DFT results

Compound  Symmetry  Functional  K0 [GPa]
potassium hexaboride  Pm-3m  N12  129